Cs2CeAsS3Cl2 in Pnma, no. 62 | r2SCAN+rVV10 | cell volume V (Z = 4): 1088 Å³
NbW2MoSi8 in P2/m, no. 10 | LDA | unit-cell volume (Z = 1): 161.6 Å³
TiCoAl5 in P4/mmm | r2SCAN | cell volume V: 105.5 Å³ | number of formula units Z: 1 | volume per atom: 15.07 Å³
Au2HgGeTeSSe2 in P1, no. 1 | PBEsol | volume of the conventional unit cell (Z = 1): 200.4 Å³
Li3Ge in Immm, no. 71 | MACE-MPA-0 (machine-learned potential) | cell volume (Z = 2): 120.9 Å³
WReS2Te2 in Pm, no. 6 | PBE+D3(BJ) | volume of the unit cell: 261.5 Å³ | number of atoms in the cell: 12
BaCu2Se2 in I4/mmm, no. 139 | r2SCAN | cell volume: 215.0 Å³ | number of atoms in the cell: 10
Th2WSiN6 in R-3, no. 148 | r2SCAN | cell volume V (hexagonal axes): 345.3 Å³ | number of atoms in the cell: 30 | volume per atom: 11.51 Å³